First-principles data

At the r2SCAN level, AlInCu2Te4 [I-4, tetragonal] shows an a-axis lattice thermal conductivity at 300 K (r2SCAN, phonon BTE) of 7.62 W/m-K, a κL along b at 300 K (r2SCAN, phonon BTE) of 7.62 W/m-K, a κL,c(300 K) from DFT (r2SCAN) + phonon BTE of 7.12 W/m-K, a r2SCAN BTE mean free path Λ50 at 50% thermal conductivity accumulation at 300 K of 158.7 nm, a directionally averaged lattice thermal conductivity κl at 300 K for a monoisotopic composition (Peierls–Boltzmann equation, r2SCAN) of 7.56 W/m-K and a four-phonon scattering rate of heat-carrying phonons normalized to their total rate at 300 K (Boltzmann equation, r2SCAN functional) of 15.2 %.